Computed values

With r2SCAN+U shifted to the HSE06 gap, we obtain for Ba2MnO4 (I4/mmm) a refractive index at long wavelengths of 2.34, an electronic permittivity of 5.49, a refractive index at 589 nm of 2.70, a birefringence at long wavelengths of 0.087, a birefringence at 589 nm of 0.412 and an onset of direct absorption at 1 per μm of 1.93 eV. Calculations on trigonal Ba3SrTa2O9 (#164) with r2SCAN shifted to the HSE06 gap yield a refractive index at long wavelengths of 1.99, an electronic permittivity of 3.96, a refractive index at 589 nm of 2.03, a birefringence at long wavelengths of 0.027, a birefringence at 589 nm of 0.029 and a Abbe number of 36. Calculations on rhombohedral Bi2Te3 (R-3m) with r2SCAN+rVV10 shifted to the HSE06 gap yield a refractive index at long wavelengths of 4.97, an electronic permittivity of 24.7, a refractive index at 589 nm of 6.97, a birefringence at long wavelengths of 0.236, a birefringence at 589 nm of 0.561 and an onset of direct absorption at 1 per μm of 1.09 eV. In the lab, it shows a refractive index of 9.2 and an electronic permittivity of 85 (in the basal plane). With r2SCAN+rVV10 shifted to the HSE06 gap, we obtain for triclinic C16H17ClN2O3 (#2) a refractive index at long wavelengths of 1.80, an electronic permittivity of 3.24, a refractive index at 589 nm of 1.86, a birefringence at long wavelengths of 0.396, a birefringence at 589 nm of 0.454 and a Abbe number of 16. Calculations on 6H-perovskite Ba3ZnRu2O9 with r2SCAN shifted to the HSE06 gap yield a refractive index at long wavelengths of 2.35, an electronic permittivity of 5.52, a refractive index at 589 nm of 2.53, a birefringence at long wavelengths of 0.150, a birefringence at 589 nm of 0.274 and an onset of direct absorption at 1 per μm of 2.80 eV. With r2SCAN shifted to the HSE06 gap, we obtain for trigonal Cs3SrZn2F9 (#164) a refractive index at long wavelengths of 1.55, an electronic permittivity of 2.39, a refractive index at 589 nm of 1.56, a birefringence at long wavelengths of 0.000, a birefringence at 589 nm of 0.000 and a Abbe number of 89. With r2SCAN+U+rVV10 shifted to the HSE06 gap, we obtain for monoclinic TlSrTiBr6 (#9) a refractive index at long wavelengths of 2.02, an electronic permittivity of 4.07, a refractive index at 589 nm of 2.10, a birefringence at long wavelengths of 0.053, a birefringence at 589 nm of 0.060 and an onset of direct absorption at 1 per μm of 2.67 eV. Calculations on Na2LiTlF6 (P21/c) with r2SCAN shifted to the HSE06 gap yield a refractive index at long wavelengths of 1.49, an electronic permittivity of 2.23, a refractive index at 589 nm of 1.51, a birefringence at long wavelengths of 0.017, a birefringence at 589 nm of 0.018 and a Abbe number of 49.